DFT results

Ni3Si2Te4 (space group R-3m, #166) by r2SCAN+rVV10 → mass per unit volume 7.02 g/cm3, energy relative to competing phases 27 meV atom⁻¹, crystal binding energy relative to isolated atoms 4.09 eV per atom, density of states at the Fermi level 0.44 per eV per atom
Na2PuF6 (space group P3) by DFT-r2SCAN (remark: the magnetic order is undecided) → net magnetic moment μ 0.44 Bohr magnetons per atom
InGaSe2 (space group P63mc), sheet, 1 layer by PBE+D3(BJ) → conduction-band effective mass 0.16 mₑ
zinc blende InP, at 2 gigapascals by DFT-PBE → conduction-band effective mass 0.06 mₑ [measured: InP (F-43m) at ambient pressure: electron mass = 0.077 m_e (conductivity)]
CsInSe2 (space group I4/mcm, #140) by DFT-PBEsol → lowest zone-center optical phonon frequency (negative if imaginary) 47.00 cm⁻¹, mean high-frequency relative permittivity 5.608, average linear CTE at 300 K 26.90 ppm/K, basal-plane linear expansion coefficient α_⊥ at 300 K 34.05 ppm/K, linear thermal expansion coefficient parallel to the c axis at 300 K 12.60 ppm/K, mean Gruneisen parameter ⟨γ⟩ (300 K) 1.293
AsMg3Sb (space group R-3, #148) by r2SCAN+rVV10 → V/N 24.8 Å³ per atom
ordered InSe0.5S0.5 (space group P-3m1, #164) by PBE+D3(BJ) → lowest zone-center optical phonon frequency (negative if imaginary) 19.81 cm⁻¹
NaAsCO (space group R3m) by SCAN → calculated E_gap 3.10 eV